formula	symmetry	theory	result
Cs2CaMnF6	Fm-3m	r²SCAN+U shifted to the HSE06 gap	refractive index extrapolated to infinite wavelength 1.54; optical dielectric constant 2.37; index of refraction n for 589 nm light 1.55; V-number 83; photon energy hν at the 1 per micron onset of direct absorption 7.53 eV; calculated onset–gap separation (E_onset − E_gap) 1.54 eV
CsH₄N₂Rb	Pm	r²SCAN+rVV10 shifted to the HSE06 gap	refractive index extrapolated to infinite wavelength 1.65; optical dielectric constant 2.74; index of refraction n for 589 nm light 1.69; long-wavelength refractive-index anisotropy 0.074; birefringence Δn at 589 nm 0.099; V-number 28